Simulation summary

We ran r²SCAN on hexagonal Ta2NiZn3 in P6_3/mmc, #194 and found that its energy above hull is 40 meV/atom, its cohesive energy is 4.32 eV/atom, its states at Fermi level is 0.62 per eV per atom, its unenhanced Sommerfeld coefficient is 8.82 mJ/(mol K²), its density is 12.15 g/cm³ and its formation energy with spin-orbit coupling is -0.161 eV/atom.
When tetragonal KAg2AmTe4 in I4mm, #107 is calculated with r2SCAN+rVV10, the energy above hull is 2 meV/atom, the cohesive energy is 3.26 eV/atom, the states at Fermi level is 0.47 per eV per atom, the unenhanced Sommerfeld coefficient is 8.88 mJ/(mol K²), the density is 7.33 g/cm³ and the formation energy with spin-orbit coupling is -0.765 eV/atom.
When tetragonal Pd3Hg in I4/mmm, #139 is calculated with r²SCAN, the energy above hull is 0.0 meV/atom, the cohesive energy is 3.36 eV/atom, the states at Fermi level is 0.56 per eV per atom, the unenhanced Sommerfeld coefficient is 5.28 mJ/(mol K²), the density is 13.39 g/cm³ and the formation energy with spin-orbit coupling is -0.193 eV/atom.
We ran r2SCAN+U on orthorhombic La12Ni6O25 in C222, #21 and found that its energy above hull is 24 meV/atom, its states at Fermi level is 0.06 per eV per atom, its unenhanced Sommerfeld coefficient is 6.0 mJ/(mol K²) and its density is 7.01 g/cm³.
When La2CoNi3Si4 in P-4m2 is calculated with r²SCAN, the energy above hull is 0.0 meV/atom, the cohesive energy is 5.27 eV/atom, the states at Fermi level is 0.56 per eV per atom, the unenhanced Sommerfeld coefficient is 13.1 mJ/(mol K²) and the density is 6.37 g/cm³.
When Sc2Ni3RhSi4 in P-4m2 is calculated with r²SCAN, the energy above hull is 0.0 meV/atom, the cohesive energy is 5.49 eV/atom, the states at Fermi level is 0.40 per eV per atom, the unenhanced Sommerfeld coefficient is 9.4 mJ/(mol K²) and the density is 5.72 g/cm³.
We ran r²SCAN on monoclinic Sr6RuIr2O12 in C2/m, #12 and found that its energy above hull is 16 meV/atom, its cohesive energy is 5.35 eV/atom, its states at Fermi level is 0.24 per eV per atom, its unenhanced Sommerfeld coefficient is 12.0 mJ/(mol K²), its density is 6.90 g/cm³ and its formation energy with spin-orbit coupling is -2.255 eV/atom.
When Hf8C3N4 in C2/m is calculated with r²SCAN, the energy above hull is 25 meV/atom, the cohesive energy is 7.70 eV/atom, the states at Fermi level is 0.18 per eV per atom, the unenhanced Sommerfeld coefficient is 6.3 mJ/(mol K²), the density is 13.2 g/cm³ and the formation energy with spin-orbit coupling is -1.501 eV/atom.
When trigonal BaSr8Ca3 in P-31m, #162 is calculated with r²SCAN, the energy above hull is 21 meV/atom, the cohesive energy is 1.88 eV/atom, the states at Fermi level is 0.93 per eV per atom, the unenhanced Sommerfeld coefficient is 26.4 mJ/(mol K²) and the density is 2.45 g/cm³.
When Tl3Cu2CdF9 in P-3m1 is calculated with r²SCAN, the energy above hull is 30 meV/atom, the cohesive energy is 3.53 eV/atom, the states at Fermi level is 0.11 per eV per atom, the unenhanced Sommerfeld coefficient is 4.1 mJ/(mol K²), the density is 7.72 g/cm³ and the formation energy with spin-orbit coupling is -1.958 eV/atom.
We ran r²SCAN on SrNiSn in C2/m and found that its energy above hull is 50 meV/atom, its cohesive energy is 3.72 eV/atom, its states at Fermi level is 0.61 per eV per atom, its unenhanced Sommerfeld coefficient is 4.29 mJ/(mol K²), its density is 5.84 g/cm³ and its formation energy with spin-orbit coupling is -0.481 eV/atom.
We ran r²SCAN on hexagonal Ti3FeAl3Ge2 in P-62m, #189 and found that its energy above hull is 79 meV/atom, its cohesive energy is 4.60 eV/atom, its states at Fermi level is 0.47 per eV per atom, its unenhanced Sommerfeld coefficient is 9.90 mJ/(mol K²) and its density is 5.17 g/cm³.
When trigonal Ce2PBr2 in P-3m1, #164 is calculated with r2SCAN+rVV10, the energy above hull is 0.0 meV/atom, the cohesive energy is 5.00 eV/atom, the states at Fermi level is 0.42 per eV per atom, the unenhanced Sommerfeld coefficient is 5.00 mJ/(mol K²) and the density is 5.15 g/cm³.
When orthorhombic TiCoNiPt in Pmmm, #47 is calculated with r²SCAN, the energy above hull is 12 meV/atom, the cohesive energy is 5.51 eV/atom, the states at Fermi level is 0.29 per eV per atom, the unenhanced Sommerfeld coefficient is 2.76 mJ/(mol K²), the density is 11.78 g/cm³ and the formation energy with spin-orbit coupling is -0.571 eV/atom.
When orthorhombic Ca6Ag5In in Cmmm, #65 is calculated with r²SCAN, the energy above hull is 31 meV/atom, the cohesive energy is 2.76 eV/atom, the states at Fermi level is 0.68 per eV per atom, the unenhanced Sommerfeld coefficient is 19.1 mJ/(mol K²) and the density is 4.83 g/cm³.
When La6InGa in P4/mmm is calculated with r²SCAN, the energy above hull is 41 meV/atom, the cohesive energy is 3.95 eV/atom, the states at Fermi level is 1.29 per eV per atom, the unenhanced Sommerfeld coefficient is 24.32 mJ/(mol K²) and the density is 6.72 g/cm³.
When Sc2CoAl4Si2 in I4/mmm is calculated with r²SCAN, the energy above hull is 0.0 meV/atom, the cohesive energy is 4.64 eV/atom, the states at Fermi level is 0.23 per eV per atom, the unenhanced Sommerfeld coefficient is 4.95 mJ/(mol K²) and the density is 3.52 g/cm³.
In the lab, KCu4S3 (P4/mmm) shows a density of 4.565 g/cm³ (tetragonal, X-ray density). We ran r²SCAN on tetragonal KCu4S3 in P4/mmm, #123 and found that its energy above hull is 3 meV/atom, its cohesive energy is 3.68 eV/atom, its states at Fermi level is 0.42 per eV per atom, its unenhanced Sommerfeld coefficient is 7.92 mJ/(mol K²) and its density is 4.68 g/cm³.
We ran r²SCAN on orthorhombic Ca2Pd5Zn5 in Pmmm, #47 and found that its energy above hull is 5 meV/atom, its cohesive energy is 3.29 eV/atom, its states at Fermi level is 0.30 per eV per atom, its unenhanced Sommerfeld coefficient is 8.5 mJ/(mol K²) and its density is 7.50 g/cm³.
We ran r²SCAN on Ca2Ni3As4 in P4mm and found that its energy above hull is 24 meV/atom, its cohesive energy is 4.03 eV/atom, its states at Fermi level is 0.52 per eV per atom, its unenhanced Sommerfeld coefficient is 11.07 mJ/(mol K²) and its density is 5.83 g/cm³.
When tetragonal Mg5CuAu4 in P4/mmm, #123 is calculated with r²SCAN, the energy above hull is 25 meV/atom, the cohesive energy is 3.11 eV/atom, the states at Fermi level is 0.28 per eV per atom, the unenhanced Sommerfeld coefficient is 6.6 mJ/(mol K²), the density is 9.47 g/cm³ and the formation energy with spin-orbit coupling is -0.504 eV/atom.
We ran r²SCAN on orthorhombic CoNi2Rh in Pmm2, #25 and found that its energy above hull is 37 meV/atom, its cohesive energy is 4.85 eV/atom, its states at Fermi level is 1.00 per eV per atom, its unenhanced Sommerfeld coefficient is 9.48 mJ/(mol K²) and its density is 10.01 g/cm³.
We ran r²SCAN on tetragonal CaCu6As4 in I4/mmm, #139 and found that its energy above hull is 17 meV/atom, its cohesive energy is 3.61 eV/atom, its states at Fermi level is 0.30 per eV per atom, its unenhanced Sommerfeld coefficient is 7.8 mJ/(mol K²) and its density is 6.70 g/cm³.
When PdSe2 (distorted pyrite-type orthorhombic, Pbca) is measured, the density is 6.77 g/cm³. When rhombohedral PdSe2 (palladium diselenide) in R-3m, #166 is calculated with r2SCAN+rVV10, the energy above hull is 38 meV/atom, the cohesive energy is 3.57 eV/atom, the states at Fermi level is 0.21 per eV per atom, the unenhanced Sommerfeld coefficient is 1.53 mJ/(mol K²) and the density is 6.67 g/cm³.
We ran r²SCAN on VFe14Al in Cmmm and found that its energy above hull is 16 meV/atom, its cohesive energy is 4.67 eV/atom, its states at Fermi level is 0.54 per eV per atom, its unenhanced Sommerfeld coefficient is 20.2 mJ/(mol K²) and its density is 7.49 g/cm³.
When tetragonal BiOTeSe2 in P4/nmm, #129 is calculated with r²SCAN, the energy above hull is 38 meV/atom, the cohesive energy is 3.00 eV/atom, the states at Fermi level is 0.14 per eV per atom, the unenhanced Sommerfeld coefficient is 1.70 mJ/(mol K²), the density is 7.36 g/cm³ and the formation energy with spin-orbit coupling is -0.417 eV/atom.
We ran r²SCAN on orthorhombic TiWAs2 in Imm2, #44 and found that its energy above hull is 57 meV/atom, its cohesive energy is 5.11 eV/atom, its states at Fermi level is 0.09 per eV per atom, its unenhanced Sommerfeld coefficient is 0.88 mJ/(mol K²), its density is 9.67 g/cm³ and its formation energy with spin-orbit coupling is -0.501 eV/atom.
When orthorhombic Ta3W3Mo2 in Immm, #71 is calculated with r²SCAN, the energy above hull is 37 meV/atom, the cohesive energy is 7.50 eV/atom, the states at Fermi level is 0.45 per eV per atom, the unenhanced Sommerfeld coefficient is 8.56 mJ/(mol K²), the density is 16.19 g/cm³ and the formation energy with spin-orbit coupling is -0.122 eV/atom.
When trigonal PdRhTeO6 in P-31c, #163 is calculated with r²SCAN, the energy above hull is 53 meV/atom, the cohesive energy is 4.02 eV/atom, the states at Fermi level is 0.14 per eV per atom, the unenhanced Sommerfeld coefficient is 2.97 mJ/(mol K²), the density is 7.06 g/cm³ and the formation energy with spin-orbit coupling is -0.805 eV/atom.
When ZrNb3Fe8 in R3m is calculated with r²SCAN, the energy above hull is 19 meV/atom, the cohesive energy is 5.25 eV/atom, the states at Fermi level is 0.85 per eV per atom, the unenhanced Sommerfeld coefficient is 24.1 mJ/(mol K²) and the density is 8.08 g/cm³.
As measured, PrSn3 (Pm-3m) has a formation enthalpy of -0.6064 eV/atom (AuCu3 type, 298 K, DTA). When cubic PrSn3 in Pm-3m, #221 is calculated with r²SCAN (remark: 4f levels left out), the energy above hull is 42 meV/atom, the states at Fermi level is 0.64 per eV per atom, the unenhanced Sommerfeld coefficient is 6.00 mJ/(mol K²), the density is 7.56 g/cm³ and the formation energy with spin-orbit coupling is -0.486 eV/atom.
We ran r²SCAN on orthorhombic Y3NS2 in Immm, #71 and found that its energy above hull is 67 meV/atom, its cohesive energy is 5.94 eV/atom, its states at Fermi level is 0.33 per eV per atom, its unenhanced Sommerfeld coefficient is 4.68 mJ/(mol K²) and its density is 5.04 g/cm³.